Simulation summary

With r²SCAN, we obtain for Pb₃Sn₃O₈ (Pm, No. 6) a mean interatomic distance between lead and its 6 nearest neighbouring atoms of 2.376 Å and a mean interatomic distance between tin and its 6 nearest neighbouring atoms of 2.648 Å.